DFT results

Calculations on Ti3W (P21/m) with DFT (r2SCAN) yield a unit cell volume (8 atoms) of 134.5 Å³ and a volume per atom of 16.81 Å³. Calculations on Mn4Nb2O9 (P-3c1) with hybrid DFT (HSE06) yield a cell volume V (30 atoms) of 349.2 Å³. Calculations on BaMg2PtAu (I4mm) with hybrid DFT (HSE06) yield a unit cell volume (Z = 2) of 241.6 Å³. With DFT (PBEsol), we obtain for GeSiO3 (Amm2) a unit-cell volume of 116.4 Å³, a number of formula units Z of 2 and a volume per atom of 11.64 Å³. Calculations on Mn6O7 (P-1) with DFT (r2SCAN) yield a unit cell volume (Z = 1) of 141.7 Å³. With DFT (PBE), we obtain for CoNiSi2 (Pmm2) a volume of the conventional unit cell (4 atoms) of 45.82 Å³ and a volume per atom of 11.45 Å³. Calculations on TiRe2B4 (Immm) with DFT (r2SCAN) yield a volume of the conventional unit cell (14 atoms) of 129.9 Å³. Calculations on Ni6Fe3S8 (R-3m) with DFT (r2SCAN) yield a volume of the conventional unit cell (hexagonal axes) of 768.1 Å³ and a number of formula units Z of 3. Calculations on YAgOSe (R-3m) with hybrid DFT (HSE06) yield a unit cell volume (hexagonal axes, Z = 6) of 447.4 Å³. Calculations on ZrMoS4 (P-6m2) with PBE+D3(BJ) yield a unit cell volume (6 atoms) of 115.6 Å³ and a volume per atom of 19.26 Å³. With MEAM (force field), we obtain for Mn3Fe (Pm-3m) a volume of the conventional unit cell (Z = 1) of 49.12 Å³. Calculations on Pb2ZrSnO6 (P4/mmm) with DFT (PBE) yield a volume of the unit cell of 143.3 Å³ and a number of formula units Z of 1.